Q: What does r2SCAN with HSE06 band edges give for C49-TiSi2/ZnS(110) (remark: this method failed a lab check: a barrier's change between two contacts on one III–V crystal; this method failed a lab check: a barrier's change between two nitrides or other such compounds on Si or Ge)?
A: The ΦBn is 1.29 eV and the ΦBp is 2.07 eV.

Q: What does r2SCAN with HSE06 band edges give for Ru/CdS(000-1) (remark: this method failed a lab check: a barrier's change between two contacts on one III–V crystal; this method failed a lab check: a barrier's change between two nitrides or other such compounds on Si or Ge)?
A: The ΦBn is 0.972 eV and the ΦBp is 1.19 eV.
Measurements on Ru on CdS find a Schottky barrier for electrons of 0.75 eV (n-type, in hydrogen atmosphere).

Task: estimate the r2SCAN+rVV10 with HSE06 band edges result for the ZrB12(110)/cubic HfO2(110) contact (remark: this method failed a lab check: a barrier's change between two metals on one substrate).
Answer: ΦBn 1.54 eV and ΦBp 3.89 eV

Task: estimate the r2SCAN with HSE06 band edges result for NbSi2 on InGaAs2(110) (remark: this method failed a lab check: a barrier's change between two contacts on one III–V crystal; this method failed a lab check: a barrier's change between two nitrides or other such compounds on Si or Ge).
Answer: ΦBn -0.03 eV and ΦBp 0.55 eV

Task: estimate the r2SCAN+rVV10 with HSE06 band edges result for R-3m Bi(01-12) on Fm-3m NaI(110) (remark: this method failed a lab check: a barrier's change between two metals on one substrate).
Answer: ΦBn 2.21 eV and ΦBp 2.25 eV

Task: estimate the r2SCAN+rVV10 with HSE06 band edges result for the Al(111)/MgNb2O6(010) contact (remark: this method failed a lab check: a barrier's change between two metals on one substrate).
Answer: ΦBn 0.651 eV and ΦBp 4.53 eV

Task: estimate the r2SCAN+rVV10 with HSE06 band edges result for the V(100)/AlN(10-10) contact (remark: this method failed a lab check: a barrier's change between two metals on one substrate).
Answer: ΦBn 1.73 eV and ΦBp 3.91 eV

Task: estimate the r2SCAN+rVV10 with HSE06 band edges result for the CoGa(110)/GaP(110) contact (remark: this method failed a lab check: a barrier's change between two metals on one substrate).
Answer: ΦBn 1.01 eV and ΦBp 1.20 eV

Task: estimate the r2SCAN+rVV10 with HSE06 band edges result for Sn(100)/spinel-type ZnGa2O4(001).
Answer: ΦBn 0.37 eV

Task: estimate the r2SCAN with HSE06 band edges result for Nb5Si3/Si(100), with interfacial Se (remark: this method failed its lab check).
Answer: ΦBn 0.33 eV and ΦBp 0.79 eV

Q: What does r2SCAN+rVV10 with HSE06 band edges give for the VIr3(100)/SrTiO3(110) contact, coincidence cell 3 (remark: this method failed a lab check: a barrier's change between two metals on one substrate)?
A: The ΦBn is 0.263 eV and the ΦBp is 3.07 eV.

Q: What does r2SCAN+rVV10 with HSE06 band edges give for the Ir(110)/AlInN2(100) [wurtzite (11-20)] contact (remark: this method failed a lab check: a barrier's change between two metals on one substrate)?
A: The ΦBn is 0.569 eV and the ΦBp is 1.95 eV.